Calculated properties

When Fr<sub>3</sub>PaS<sub>4</sub> [Cmmm] is calculated with r2SCAN+rVV10, the principal EFG component V<sub>zz</sub> at the Pa site is -34.3 ×10²¹ V/m² and the asymmetry parameter of the electric field gradient at Pa is 0.95. When Zn2Ga8Al [C2/m] is calculated with r2SCAN meta-GGA, the principal EFG component V<sub>zz</sub> at the Zn site is -3.73 ×10²¹ V/m², the asymmetry parameter of the electric field gradient at Zn is 0.53, the Zn quadrupolar coupling magnitude is 11.0 MHz, the highest-frequency Zn NQR line is 3.14 MHz, the principal EFG component V<sub>zz</sub> at the Al site is -0.55 ×10²¹ V/m² and the asymmetry parameter of the electric field gradient at Al is 0.59. When Sc<sub>2</sub>Mg<sub>2</sub>Ag<sub>2</sub>AuTl [P-4m2] is calculated with r2SCAN meta-GGA, the principal EFG component V<sub>zz</sub> at the Sc site is -0.81 ×10²¹ V/m², the asymmetry parameter of the electric field gradient at Sc is 0.57, the Sc quadrupolar coupling magnitude is 4.30 MHz, the highest-frequency Sc NQR line is 0.891 MHz and the principal EFG component V<sub>zz</sub> at the Mg site is -0.31 ×10²¹ V/m². We ran r2SCAN+rVV10 on Ag<sub>3</sub>VSe<sub>4</sub> [Pmn2<sub>1</sub>] and found that its principal EFG component V<sub>zz</sub> at the V site is 0.41 ×10²¹ V/m², its asymmetry parameter of the electric field gradient at V is 0.33, its V quadrupolar coupling magnitude is 0.511 MHz and its highest-frequency V NQR line is 0.108 MHz. We ran r2SCAN meta-GGA on Np2Ti2O5S2 [I4/mmm] and found that its principal EFG component V<sub>zz</sub> at the Ti site is 2.50 ×10²¹ V/m², its asymmetry parameter of the electric field gradient at Ti is 0.03, its Ti quadrupolar coupling magnitude is 14.9 MHz, its highest-frequency Ti NQR line is 3.20 MHz, its principal EFG component V<sub>zz</sub> at the S site is 0.93 ×10²¹ V/m² and its asymmetry parameter of the electric field gradient at S is 0.08. When TlCaInCl6 [P-31c] is calculated with r2SCAN+rVV10, the principal EFG component V<sub>zz</sub> at the In site is -0.36 ×10²¹ V/m², the asymmetry parameter of the electric field gradient at In is 0.00, the In quadrupolar coupling magnitude is 6.80 MHz, the highest-frequency In NQR line is 1.13 MHz, the principal EFG component V<sub>zz</sub> at the Cl site is 10.4 ×10²¹ V/m² and the asymmetry parameter of the electric field gradient at Cl is 0.47.